Computed values

Crystal & Symmetry & Method & Result \\
\hline
Mn$_{5}$Ir & C2/m, No. 12 & r²SCAN & states at Fermi level with spin-orbit coupling 0.60 per eV per atom; cohesive energy with spin-orbit coupling 3.98 eV/atom \\
Zr$_{2}$CoIr$_{3}$Si$_{4}$ & P-4m2, No. 115 & r²SCAN & states at Fermi level with spin-orbit coupling 0.43 per eV per atom; cohesive energy with spin-orbit coupling 6.26 eV/atom \\
TmCuPb & P63mc & r²SCAN & states at Fermi level with spin-orbit coupling 0.12 per eV per atom \\
Gd$_{2}$Re$_{2}$C$_{3}$ & C2/m, No. 12 & r²SCAN & states at Fermi level with spin-orbit coupling 0.35 per eV per atom \\
UOs$_{3}$ & Pm-3m, No. 221 & r²SCAN & states at Fermi level with spin-orbit coupling 0.67 per eV per atom \\
ScVPt$_{6}$ & P4/mmm, No. 123 & r²SCAN & states at Fermi level with spin-orbit coupling 0.61 per eV per atom; cohesive energy with spin-orbit coupling 5.74 eV/atom \\
Sc$_{2}$Ir$_{5}$SiB$_{2}$ & P4/mbm, No. 127 & r²SCAN & states at Fermi level with spin-orbit coupling 0.25 per eV per atom; cohesive energy with spin-orbit coupling 6.60 eV/atom \\
NiRh2Pt & I4/mmm & r²SCAN & states at Fermi level with spin-orbit coupling 1.21 per eV per atom; cohesive energy with spin-orbit coupling 5.08 eV/atom \\
Ca$_{3}$Ir$_{3}$Zn & Cmcm, No. 63 & r²SCAN & states at Fermi level with spin-orbit coupling 0.51 per eV per atom; cohesive energy with spin-orbit coupling 4.33 eV/atom \\
Sc$_{2}$HfRh$_{5}$B$_{2}$ & P4/mbm, No. 127 & r²SCAN & states at Fermi level with spin-orbit coupling 0.19 per eV per atom; cohesive energy with spin-orbit coupling 6.21 eV/atom \\
Zr3Ir2PdZnAl2 & Amm2 & r²SCAN & states at Fermi level with spin-orbit coupling 0.43 per eV per atom \\
BiScS$_{2}$ & C2/c, No. 15 & r2SCAN+rVV10 & states at Fermi level with spin-orbit coupling 0.15 per eV per atom \\